trigonal Li5CoNi2Si4 in P-3m1 by PBEsol -> crystal density 3.94 g/cm^3, electronic DOS g(E_F) 0.29 per eV per atom
Cs2LiYH6 in Fm-3m by r2SCAN+rVV10 -> crystal density 3.44 g/cm^3, energy relative to competing phases 122 meV per atom, E_coh 2.54 eV/atom
monoclinic Nb2P5 in C2/m by r2SCAN -> crystal density 5.03 g/cm^3, energy relative to competing phases 13 meV per atom, E_coh 4.90 eV/atom, electronic DOS g(E_F) 0.12 per eV per atom
fluorite-type palladium dihydride by r2SCAN -> crystal density 8.25 g/cm^3, energy relative to competing phases 125 meV per atom, E_coh 2.87 eV/atom, electronic DOS g(E_F) 0.03 per eV per atom
orthorhombic AgO2 in Cmcm by PBE+D3(BJ) -> crystal density 6.470 g/cm^3, average nearest-neighbour interatomic distance 2.031 Å, length of lattice vector a 3.071 Å, b-axis length 10.28 Å, c lattice constant 4.548 Å, average Ag-site bond length (6 nearest neighbors) 2.160 Å
USc2Hf2Pt5 in Cmcm by r2SCAN -> crystal density 14.25 g/cm^3, energy relative to competing phases 32 meV per atom, E_coh 6.62 eV/atom, electronic DOS g(E_F) 0.83 per eV per atom
rhombohedral K2Hg(SO3)2 in R-3m by r2SCAN -> crystal density 2.82 g/cm^3, E_coh 3.74 eV/atom
cubic BaRu2O6 in Fm-3m by r2SCAN+rVV10 -> crystal density 6.25 g/cm^3, energy relative to competing phases 163 meV per atom, E_coh 5.16 eV/atom
cubic LiMgRuSn in F-43m by r2SCAN -> crystal density 6.45 g/cm^3, E_coh 3.47 eV/atom, electronic DOS g(E_F) 0.45 per eV per atom
YTi3Ge in P4/nmm by optB86b-vdW -> crystal density 5.28 g/cm^3
YCu5S4 in P-1, no spin by PBE -> crystal density 5.16 g/cm^3, E_coh 4.03 eV/atom
monoclinic BaMn7O12 in Pm by r2SCAN -> crystal density 4.67 g/cm^3, energy relative to competing phases 58 meV per atom, E_coh 5.09 eV/atom
monoclinic NiCr2Se2S2 in C2/m by r2SCAN+rVV10 -> crystal density 5.23 g/cm^3, energy relative to competing phases 1 meV per atom, E_coh 4.22 eV/atom
orthorhombic Cs2NiBi2 in Cmcm by r2SCAN+rVV10 -> crystal density 6.49 g/cm^3, energy relative to competing phases 97 meV per atom, E_coh 2.65 eV/atom
Zr2TiGeO8 in I-4 by r2SCAN -> crystal density 5.62 g/cm^3, energy relative to competing phases -1 meV per atom, E_coh 6.72 eV/atom
orthorhombic CoNi2Ga2Ge in Cmmm by r2SCAN -> crystal density 7.81 g/cm^3, energy relative to competing phases 50 meV per atom, E_coh 4.19 eV/atom, electronic DOS g(E_F) 0.41 per eV per atom